When Sr3GaN3 in R3m, no. 160 is calculated with r²SCAN, the electron DOS mass m_de is 0.28 m_0, the CB effective density of states at 300 K is 3.7e+18 cm^-3, the energy difference between the first and second conduction bands is 2.41 eV, the m_h is 5.5 m_0, the density of states effective mass of holes is 11 m_0 and the effective density of states at the valence band edge at 300 K is 9.1e+20 cm^-3.

When Ca3AlN3 in P2_1/c, no. 14 is calculated with r²SCAN, the electron DOS mass m_de is 0.42 m_0, the CB effective density of states at 300 K is 6.9e+18 cm^-3, the energy difference between the first and second conduction bands is 0.15 eV, the m_h is 5.1 m_0, the density of states effective mass of holes is 8.7 m_0 and the effective density of states at the valence band edge at 300 K is 6.4e+20 cm^-3.

We ran r²SCAN+rVV10 on Rb2CaBe2Se4 in C2/m and found that its electron DOS mass m_de is 0.63 m_0, its CB effective density of states at 300 K is 1.2e+19 cm^-3, its energy difference between the first and second conduction bands is 0.18 eV, its m_h is 0.86 m_0, its density of states effective mass of holes is 2.2 m_0 and its effective density of states at the valence band edge at 300 K is 8.3e+19 cm^-3.

We ran r²SCAN+rVV10 on Na3CeNp2Se6 in C2/m, no. 12 and found that its electron DOS mass m_de is 0.84 m_0, its CB effective density of states at 300 K is 1.9e+19 cm^-3, its gap to the next-higher conduction band in the same spin channel is 0.19 eV, its ΔE from CBM to opposite-spin CBM is 0.45 eV, its density of states effective mass of holes is 19 m_0 and its effective density of states at the valence band edge at 300 K is 2.1e+21 cm^-3.

When Rb3BrClF in P2_1/m, no. 11 is calculated with r²SCAN+rVV10, the electron DOS mass m_de is 0.42 m_0, the CB effective density of states at 300 K is 6.9e+18 cm^-3, the energy difference between the first and second conduction bands is 1.13 eV, the m_h is 8.0 m_0, the density of states effective mass of holes is 7.7 m_0 and the effective density of states at the valence band edge at 300 K is 5.3e+20 cm^-3.

When SbTeAt in P3m1 is calculated with r²SCAN+rVV10, the electron DOS mass m_de is 0.42 m_0, the CB effective density of states at 300 K is 6.8e+18 cm^-3, the energy difference between the first and second conduction bands is 0.43 eV, the m_h is 0.49 m_0, the density of states effective mass of holes is 1.8 m_0 and the effective density of states at the valence band edge at 300 K is 6e+19 cm^-3.

When Na2ZrSiO5 in P2_1/c, no. 14 is calculated with r²SCAN, the electron DOS mass m_de is 0.71 m_0, the CB effective density of states at 300 K is 1.5e+19 cm^-3, the energy difference between the first and second conduction bands is 0.11 eV, the m_h is 1.7 m_0, the density of states effective mass of holes is 7.1 m_0 and the effective density of states at the valence band edge at 300 K is 4.8e+20 cm^-3.

When CuCoFeF6 in P4_2nm, no. 102 is calculated with r²SCAN+U, the electron DOS mass m_de is 5.3 m_0, the CB effective density of states at 300 K is 3e+20 cm^-3, the gap to the next-higher conduction band in the same spin channel is 0.00 eV, the ΔE from CBM to opposite-spin CBM is 2.40 eV, the m_h is 11 m_0 and the density of states effective mass of holes is 12 m_0.

When C4H14N2O16Se6Zn2 in P-1, no. 2 is calculated with r²SCAN+rVV10, the electron DOS mass m_de is 4.9 m_0, the CB effective density of states at 300 K is 2.7e+20 cm^-3, the energy difference between the first and second conduction bands is 0.35 eV, the m_h is 6.9 m_0, the density of states effective mass of holes is 8.0 m_0 and the effective density of states at the valence band edge at 300 K is 5.7e+20 cm^-3.

When AgFeP2O7 in P2_1/c, no. 14 is calculated with r²SCAN+U, the electron DOS mass m_de is 31 m_0, the CB effective density of states at 300 K is 4.2e+21 cm^-3, the gap to the next-higher conduction band in the same spin channel is 0.00 eV, the m_h is 20 m_0, the density of states effective mass of holes is 13 m_0 and the effective density of states at the valence band edge at 300 K is 1.2e+21 cm^-3.

We ran r²SCAN on Rb2MgO2 in Ibam, no. 72 and found that its electron DOS mass m_de is 0.36 m_0, its CB effective density of states at 300 K is 5.4e+18 cm^-3, its energy difference between the first and second conduction bands is 2.49 eV, its m_h is 2.4 m_0, its density of states effective mass of holes is 2.4 m_0 and its effective density of states at the valence band edge at 300 K is 9.6e+19 cm^-3.

We ran r²SCAN+U on Mg3FeAl8Si10O36 in C2 and found that its electron DOS mass m_de is 7.8 m_0, its CB effective density of states at 300 K is 5.4e+20 cm^-3, its gap to the next-higher conduction band in the same spin channel is 0.14 eV, its ΔE from CBM to opposite-spin CBM is 0.28 eV, its density of states effective mass of holes is 13 m_0 and its effective density of states at the valence band edge at 300 K is 1.2e+21 cm^-3.

When FrBa2Zn2F9 in R3m, no. 160 is calculated with r²SCAN, the electron DOS mass m_de is 0.47 m_0, the CB effective density of states at 300 K is 8e+18 cm^-3, the energy difference between the first and second conduction bands is 1.60 eV, the m_h is 9.0 m_0, the density of states effective mass of holes is 25 m_0 and the effective density of states at the valence band edge at 300 K is 3.1e+21 cm^-3.

When Rb3CeAc2Se6 in C2/m, no. 12 is calculated with r²SCAN+rVV10, the electron DOS mass m_de is 15 m_0, the CB effective density of states at 300 K is 1.4e+21 cm^-3, the gap to the next-higher conduction band in the same spin channel is 0.00 eV, the ΔE from CBM to opposite-spin CBM is 0.17 eV, the density of states effective mass of holes is 19 m_0 and the effective density of states at the valence band edge at 300 K is 2.1e+21 cm^-3.

When PbPtCl6 in R-3m, no. 166 is calculated with r²SCAN+rVV10, the electron DOS mass m_de is 1.4 m_0, the CB effective density of states at 300 K is 4.2e+19 cm^-3, the energy difference between the first and second conduction bands is 0.00 eV, the m_h is 3.1 m_0, the density of states effective mass of holes is 10 m_0 and the effective density of states at the valence band edge at 300 K is 8.5e+20 cm^-3.

When C26H18I2N2Pd in P-1, no. 2 is calculated with r²SCAN+rVV10, the electron DOS mass m_de is 6.0 m_0, the CB effective density of states at 300 K is 3.7e+20 cm^-3, the energy difference between the first and second conduction bands is 0.09 eV, the m_h is 9.2 m_0, the density of states effective mass of holes is 6.2 m_0 and the effective density of states at the valence band edge at 300 K is 3.9e+20 cm^-3.

When TiRuIrAl in F-43m, no. 216 is calculated with r²SCAN, the electron DOS mass m_de is 1.2 m_0, the CB effective density of states at 300 K is 3.4e+19 cm^-3, the energy difference between the first and second conduction bands is 0.08 eV, the m_h is 0.23 m_0, the density of states effective mass of holes is 0.64 m_0 and the effective density of states at the valence band edge at 300 K is 1.3e+19 cm^-3.

When SrCmIO6 in P-31c, no. 163 is calculated with r²SCAN, the electron DOS mass m_de is 0.63 m_0, the CB effective density of states at 300 K is 1.3e+19 cm^-3, the gap to the next-higher conduction band in the same spin channel is 0.42 eV, the m_h is 12 m_0, the density of states effective mass of holes is 14 m_0 and the effective density of states at the valence band edge at 300 K is 1.4e+21 cm^-3.

We ran r²SCAN+rVV10 on CsTc3Se4Br2 in P21/c and found that its electron DOS mass m_de is 2.7 m_0, its CB effective density of states at 300 K is 1.1e+20 cm^-3, its energy difference between the first and second conduction bands is 0.00 eV, its m_h is 1.8 m_0, its density of states effective mass of holes is 2.4 m_0 and its effective density of states at the valence band edge at 300 K is 9.6e+19 cm^-3.

We ran r²SCAN on CaIr2As2 in P3_221, no. 154 and found that its electron DOS mass m_de is 2.3 m_0, its CB effective density of states at 300 K is 8.9e+19 cm^-3, its energy difference between the first and second conduction bands is 0.01 eV, its m_h is 0.92 m_0, its density of states effective mass of holes is 3.0 m_0 and its effective density of states at the valence band edge at 300 K is 1.3e+20 cm^-3.

We ran r²SCAN on TlLuS2 in R-3m, no. 166 and found that its electron DOS mass m_de is 1.7 m_0, its CB effective density of states at 300 K is 5.8e+19 cm^-3, its energy difference between the first and second conduction bands is 0.56 eV, its m_h is 0.37 m_0, its density of states effective mass of holes is 0.44 m_0 and its effective density of states at the valence band edge at 300 K is 7.3e+18 cm^-3.

When Gd6RhCl10 in P-1, no. 2 is calculated with r²SCAN+rVV10, the electron DOS mass m_de is 8.3 m_0, the CB effective density of states at 300 K is 6e+20 cm^-3, the gap to the next-higher conduction band in the same spin channel is 0.26 eV, the m_h is 2.7 m_0, the density of states effective mass of holes is 2.9 m_0 and the effective density of states at the valence band edge at 300 K is 1.3e+20 cm^-3.

We ran r²SCAN on ScNbO4 in Pnc2, no. 30 and found that its electron DOS mass m_de is 4.0 m_0, its CB effective density of states at 300 K is 2e+20 cm^-3, its energy difference between the first and second conduction bands is 0.06 eV, its m_h is 5.5 m_0, its density of states effective mass of holes is 8.5 m_0 and its effective density of states at the valence band edge at 300 K is 6.2e+20 cm^-3.

We ran r²SCAN on Mg3ZnO4 in Pm-3m and found that its electron DOS mass m_de is 0.30 m_0, its CB effective density of states at 300 K is 4.2e+18 cm^-3, its energy difference between the first and second conduction bands is 3.91 eV, its m_h is 0.92 m_0, its density of states effective mass of holes is 6.5 m_0 and its effective density of states at the valence band edge at 300 K is 4.2e+20 cm^-3.

We ran r²SCAN on Y6PoO12 in R-3 and found that its electron DOS mass m_de is 1.3 m_0, its CB effective density of states at 300 K is 3.8e+19 cm^-3, its energy difference between the first and second conduction bands is 3.59 eV, its m_h is 4.9 m_0, its density of states effective mass of holes is 14 m_0 and its effective density of states at the valence band edge at 300 K is 1.4e+21 cm^-3.

We ran r²SCAN on Rb2NaBiF6 in Fm-3m, no. 225 and found that its electron DOS mass m_de is 6.8 m_0, its CB effective density of states at 300 K is 4.5e+20 cm^-3, its energy difference between the first and second conduction bands is 0.28 eV, its m_h is 6.5 m_0, its density of states effective mass of holes is 17 m_0 and its effective density of states at the valence band edge at 300 K is 1.8e+21 cm^-3.

We ran r²SCAN+rVV10 on Ba6AsP2Cl3 in C2/m, no. 12 and found that its electron DOS mass m_de is 1.1 m_0, its CB effective density of states at 300 K is 3e+19 cm^-3, its energy difference between the first and second conduction bands is 0.46 eV, its m_h is 5.0 m_0, its density of states effective mass of holes is 10 m_0 and its effective density of states at the valence band edge at 300 K is 8.1e+20 cm^-3.

When Na2AcIrH8 in P-3m1, no. 164 is calculated with r²SCAN, the electron DOS mass m_de is 1.4 m_0, the CB effective density of states at 300 K is 4e+19 cm^-3, the energy difference between the first and second conduction bands is 1.08 eV, the m_h is 0.61 m_0, the density of states effective mass of holes is 1.6 m_0 and the effective density of states at the valence band edge at 300 K is 5e+19 cm^-3.

We ran r²SCAN+rVV10 on Cs3Na2Cl5 in Immm and found that its electron DOS mass m_de is 0.45 m_0, its CB effective density of states at 300 K is 7.5e+18 cm^-3, its energy difference between the first and second conduction bands is 0.47 eV, its m_h is 3.4 m_0, its density of states effective mass of holes is 3.1 m_0 and its effective density of states at the valence band edge at 300 K is 1.4e+20 cm^-3.

When FrFeF3 in C2/m, no. 12 is calculated with r²SCAN+U, the electron DOS mass m_de is 9.0 m_0, the CB effective density of states at 300 K is 6.8e+20 cm^-3, the gap to the next-higher conduction band in the same spin channel is 0.05 eV, the density of states effective mass of holes is 24 m_0, the effective density of states at the valence band edge at 300 K is 3e+21 cm^-3 and the E(VB) − E(VB−1) in the spin channel of the valence-band maximum is 0.25 eV.

When Bi4V2O11 in Cm, no. 8 is calculated with r²SCAN, the electron DOS mass m_de is 3.3 m_0, the CB effective density of states at 300 K is 1.5e+20 cm^-3, the energy difference between the first and second conduction bands is 0.01 eV, the m_h is 2.8 m_0, the density of states effective mass of holes is 3.6 m_0 and the effective density of states at the valence band edge at 300 K is 1.7e+20 cm^-3.

We ran r²SCAN+U on BaLa2Fe2O7 in I4/mmm and found that its electron DOS mass m_de is 24 m_0, its CB effective density of states at 300 K is 2.9e+21 cm^-3, its gap to the next-higher conduction band in the same spin channel is 0.00 eV, its m_h is 1.1 m_0, its density of states effective mass of holes is 2.9 m_0 and its effective density of states at the valence band edge at 300 K is 1.2e+20 cm^-3.